Computed values

Compound  Symmetry  Case  Theory  Adsorption energy of whole N2 in r2SCAN [eV]
LaPaC2  R-3m  (10-14) surface  r2SCAN  -0.78
ReGa$_{2}$  Fddd, #70  (001) slab  r2SCAN  -1.05
LuCoSi  Pnma, #62  (101) slab  r2SCAN  -1.57